Simulation summary

At the DFT (PBE) level, B19 WIr (+1.5% biaxial strain parallel to (001), zero out-of-plane strain) shows a DOS near EF (about ±0.2 eV) of 0.641 states/eV per atom, an average Fermi velocity of 5.579 10⁵ m/s, a strain energy of 17.22 meV/atom and an average in-plane stress (tensile positive) of 11.71 GPa.
According to PBE force theorem, Be2 Cu3 F13 (R3̄, #148) (transition: Curie) has a Curie-Weiss temperature ΘCW from force-theorem exchange parameters of -239 K.